We ran PBE on Hf1 La2 O5 (space group C2/c) and found that its magnetization M is 0.00 Bohr magnetons per atom.